Computed values

compound; symmetry; system; method; remark; result; lab value
Mg6Se5S; C2/m; electrons in the conduction band; r2SCAN+SOC; -; "Seebeck coefficient at 300 K (doping 1e+18 per cm³) -442 μV/K; Seebeck coefficient at 300 K (doping 1e+19 per cm³) -249 μV/K; Seebeck coefficient at 300 K (doping 1e+20 per cm³) -89 μV/K; Seebeck coefficient at 300 K (doping 1e+21 per cm³) -22 μV/K"; -
CaMn2O4; Pnma; -; r2SCAN+U; -; "energy above hull 52 meV/atom; density 4.76 g/cm³"; CaMn2O4 (marokite, Pbcm): density 4.64 g/cm³ (single crystal)
Zn2Ge2AsP3; C2; arsenic vacancy; HSE06; -; "transition level above valence band (0/-1) 0.64 eV; transition level below conduction band (0/-1) 1.16 eV"; -
KCa7GaSn6Te7O42; P3; -; HSE06; -; calculated band gap 4.54 eV; -
Sr3SnS4; Pm-3m; -; HSE06; -; calculated band gap 0.91 eV; -
Mg2ScSn; P4/mmm; -; LDA; -; lowest optical phonon at the zone centre (negative if imaginary) 151.3 cm⁻¹; -
Ba2GeO2Te2; P2_1/m; -; r2SCAN+rVV10; -; "elastic constant (C44) 16.7 GPa; elastic constant (C55) 25.1 GPa; elastic constant (C66) 23.2 GPa; elastic constant (C15) -3.2 GPa; elastic constant (C25) 2.3 GPa; elastic constant (C35) -0.3 GPa"; -
BaPtSi3; I4mm; -4.5% biaxial strain in the (001) plane; r2SCAN; -; volume 18.7 Å³/atom; -
Sr2CuSi2O7; P-421m; -; r2SCAN; -; net magnetic moment 0.00 μB/atom; -
Pm-3m ThTe(110) on P63mc InN(10-10); -; -; r2SCAN+rVV10; -; "shortest distance across 2.22 Å; interface dipole -1.53 eV"; -
Zn2SeS; P3m1; -; r2SCAN; signs depend on the cell's orientation; "piezoelectric strain coefficient (d15) 2.6 pC/N; piezoelectric strain coefficient (d22) -1.2 pC/N; piezoelectric strain coefficient (d31) 0.8 pC/N; piezoelectric strain coefficient (d33) -1.2 pC/N"; -
Cs4Pb2CoMnF12; C2; -; r2SCAN; -; net magnetic moment 0.00 μB/atom; -
GaAlSe3; Cc; -; r2SCAN+rVV10 and r2SCAN; signs depend on the cell's orientation; "piezoelectric strain coefficient (d11) 2.5 pC/N; piezoelectric strain coefficient (d12) -2.5 pC/N; piezoelectric strain coefficient (d13) -0.2 pC/N; piezoelectric strain coefficient (d15) 1.3 pC/N; piezoelectric strain coefficient (d24) -3.6 pC/N; piezoelectric strain coefficient (d26) -3.6 pC/N"; -
lithium hexafluorotantalate; R-3; -; r2SCAN; -; "electron Frohlich coupling 18.6; hole Frohlich coupling 17.7; mean longitudinal polar phonon 60 meV"; -
Ra2Cu2PuS5; C2/m; -; r2SCAN+rVV10; -; "sizes of spin moments (with spin-orbit coupling, Pu) 3.95 μB; net spin moment (with spin-orbit coupling) 3.87 μB per formula unit"; -
CaGaP2O8; C2/m; -; MACE-MPA-0 (machine-learned potential); -; formation energy -2.41 eV/atom; -
Ra2AcRuO6; R-3; -; r2SCAN; -; sizes of spin moments (with spin-orbit coupling, Ru) 1.62 μB; -
RbPtO6Br; P312; -; SevenNet-0 (machine-learned potential); -; volume 16.5 Å³/atom; -
Cu(001) on C(0001) (graphite structure); -; -; r2SCAN+rVV10; this method failed its lab check; "work of separation 0.46 J/m²; work of adhesion (at most twice the metal's surface energy) 0.46 J/m²; contact angle 141 degrees"; Cu on C (diamond): work of adhesion 0.2 J/m² (single crystal, liquid metal, approximate value)
NaCaVF6; P4_2nm; Na 1s; HSE06; -; binding energy from the valence band top 1068.34 eV; -
CuIrTaO6; P4_2nm; -; r2SCAN; -; calculated least direct gap 0.39 eV; -
La2Cu3Zn2; Cmcm; -; r2SCAN; -; "interband ε2 (0.5 eV) 92; interband ε2 (0.75 eV) 68; interband ε2 (1 eV) 46; interband ε2 (1.25 eV) 38; interband ε2 (1.5 eV) 25; interband ε2 (2 eV) 16"; -
Hf(AsO4)F; C2/m; -; r2SCAN; -; "band edge's slope at 300 K (valence edge at a fixed lattice) 0.95 meV/K; band edge's zero point shift (valence edge at a fixed lattice) 471 meV; band edge's shift at 300 K (valence edge at a fixed lattice) 656 meV"; -
Sn5TeSe4; C2/m; electrons in the conduction band; HSE06+SOC; -; "Seebeck coefficient at 600 K (doping 1e+18 per cm³) -36 μV/K; Seebeck coefficient at 600 K (doping 1e+19 per cm³) -152 μV/K; Seebeck coefficient at 600 K (doping 1e+20 per cm³) -152 μV/K; Seebeck coefficient at 600 K (doping 1e+21 per cm³) -55 μV/K"; -